Calculated properties

formula  space group  system  theory  remark  result  lab value
CuMg<sub>2</sub>V<sub>2</sub>O<sub>8</sub>  #14  -  r2SCAN  -  effective mass of electrons along the crystallographic b axis 2.2 mₑ; electron effective mass at 19° from [101] 3.8 mₑ; electron effective mass at 22° from [10−1] 26 mₑ  -
Mg<sub>2</sub>PtGa<sub>2</sub>  #12  -  r2SCAN  -  Pt 5d PDOS at E<sub>F</sub> (states/eV/Pt atom) 0.17; Ga 4s PDOS at E<sub>F</sub> (states/eV/Ga atom) 0.061; Ga 4p PDOS at E<sub>F</sub> (states/eV/Ga atom) 0.49  -
Rb<sub>2</sub>CeSb<sub>2</sub>O<sub>6</sub>  #12  -  HSE06  -  calculated E<sub>g</sub> 3.29 eV  -
Co<sub>3</sub>Ni  #221  under an applied pressure of 6 GPa  r2SCAN+SOC  -  net magnetic moment μ 1.54 μ_B/atom  -
CsSn<sub>2</sub>Br<sub>5</sub>  #140  -  HSE06 with spin-orbit coupling  -  HSE06 direct–fundamental gap difference including SOC 0.17 eV; SOC-induced band gap narrowing (HSE06) 0.07 eV  -
PrLuO<sub>3</sub>  #62  -  r2SCANh  -  density ρ 8.40 g cm⁻³; formation energy ΔE<sub>cp</sub> relative to the most competing phases -1 meV per atom  -
La<sub>3</sub>BiTe<sub>3</sub>  #148  mobile holes (h⁺)  HSE06 + spin-orbit coupling  -  thermoelectric power at 900 K and a carrier density of 1e+18 cm⁻³ -51 uV/K; thermoelectric power at 900 K and a carrier density of 1e+19 cm⁻³ 192 uV/K; thermoelectric power at 900 K and a carrier density of 1e+20 cm⁻³ 240 uV/K; thermoelectric power at 900 K and a carrier density of 1e+21 cm⁻³ 72 uV/K  -
Mn<sub>9</sub>(PO<sub>4</sub>)<sub>8</sub>  #2  -  r2SCAN+U  -  mean Bader atomic volume of manganese 9.8 Å³; mean Bader atomic volume of phosphorus 2.8 Å³; mean Bader atomic volume of oxygen 15.7 Å³  -
LiMg<sub>2</sub>RuH<sub>7</sub>  #194  Cu<sub>Mg</sub> center  r2SCAN with HSE06 band edges  further charges may be stable  0–0 transition energy for electron capture starting from charge state +3 3.28 eV; lattice relaxation energy for electron capture by the +3 charge state 1.48 eV; ⟨ħω⟩ (e⁻ capture, initial q = +3) 64 meV; classical electron capture barrier for charge state +3 0.55 eV; emission peak energy for radiative electron capture in charge state +3 1.80 eV; emission FWHM at 300 K for electron capture in charge state +3 0.79 eV  -
PrPd4Sb2  P42/mnm  -  r2SCAN  -  density ρ 9.74 g cm⁻³; formation energy ΔE<sub>cp</sub> relative to the most competing phases 14 meV per atom; D(E<sub>F</sub>) 0.45 per eV per atom  -
zinc-blende indium(III) phosphide  -  diffusion of interstitial lanthanum, 3+ charge state  r2SCAN  -  migration energy (E<sub>m</sub>) for three-dimensional transport 0.85 eV  -
Cu(001) on YF3(010) (β-YF3 structure)  -  -  r2SCAN+rVV10  this method failed a lab check: a work of adhesion's change between two substrates  work of separation 0.44 J m⁻²; W<sub>ad</sub> (capped at 2γ_metal) 0.44 J m⁻²; wetting angle 141 degrees  -
NbC(100)/MgO(100) stack  -  -  r2SCAN+rVV10  -  shortest interatomic distance across the interface 2.83 angstrom; dipole-induced potential shift at the interface 0.682 eV  -
Dy2RhAg  Fm-3m  -  r2SCAN  -  cell volume per atom 21.4 Å³ per atom  -
lithium vanadium disulfide  #194  -  HSE06  -  calculated E<sub>g</sub> 1.46 eV  -
C-type indium metaphosphate  #9  -  r2SCAN shifted to the HSE06 gap  -  lowest photon energy with direct absorption coefficient α<sub>dir</sub> ≥ 1 μm⁻¹ 7.12 eV; calculated onset energy in excess of the band gap E<sub>g</sub> 0.47 eV; lowest photon energy with direct absorption coefficient α<sub>dir</sub> ≥ 10 μm⁻¹ 7.97 eV; linear absorption coefficient (direct transitions, 589 nm) 0.00 per μm; theoretical maximum power conversion efficiency of a 0.5 μm thick solar cell from direct absorption 0.0 %  -
MgCdZnTe<sub>3</sub>  #160  -  r2SCAN  -  min. optical phonon freq. at Γ (imag. as negative) 29.70 cm-1; mean κ<sub>lat</sub> (T = 300 K) 5.344 W/m·K; phonon thermal conductivity κ<sub>ph</sub> in the plane normal to c at 300 K 5.772 W/m·K; Tr(κ<sub>L</sub>)/3 at 300 K with zero isotopic mass variance 5.492 W/m·K  -
Mn<sub>2</sub>PuO<sub>6</sub>  #58  -  r2SCAN+U  -  E above hull 233 meV per atom; density ρ 6.74 g cm⁻³  -
perovskite rubidium manganese trifluoride  -  -  r2SCAN+U  -  Neel temperature 76 K; molecular-field ordering temperature 106 K; Curie-Weiss temperature θ<sub>CW</sub> -116 K; total magnon bandwidth W<sub>mag</sub> 11 meV; spin-wave velocity v<sub>sw</sub> (maximum) 4.1 km s⁻¹  Néel temperature = 82 K (single crystal, ultrasonic attenuation), Curie-Weiss temperature = -118 K (cubic)
WSi<sub>2</sub>(110)/monolayer MoSe<sub>2</sub> junction  -  -  r2SCAN+rVV10  -  work of adhesion W<sub>adh</sub> for rigid separation 0.872 J m⁻²; vertical separation d<sub>z</sub> at the interface 2.74 angstrom; work function Φ of the contact 4.26 eV; ΔE<sub>vac</sub> on adding the sheet 0.133 eV  -
barium hexafluorotitanate  #67  -  PBEsol  doubtful: two programs disagree under PBEsol  min. optical phonon freq. at Γ (imag. as negative) -92.26 cm-1  -
SrBi<sub>3</sub>O<sub>4</sub>Cl<sub>3</sub>  #107  -  r2SCAN+rVV10  -  Bi 6s electron count per atom (filled states) 1.8; DOS-weighted average of E − E<sub>VBM</sub> over occupied Bi 6s states -9.48 eV; Bi 6p electron count per atom (filled states) 1.4; DOS-weighted average of E − E<sub>VBM</sub> over occupied Bi 6p states -4.47 eV; O 2p electron count per atom (filled states) 5.0; DOS-weighted average of E − E<sub>VBM</sub> over occupied O 2p states -3.12 eV  -
La<sub>2</sub>YMg<sub>3</sub>Ir<sub>2</sub>Pt  #38  -  r2SCAN  -  calculated energy gap including spin-orbit interaction 0.00 eV  -
Zr<sub>2</sub>RuPtSb<sub>2</sub>  #122  -  r2SCAN  -  n<sub>o</sub> 4.009; refractive index for light polarized along the c axis 4.006  -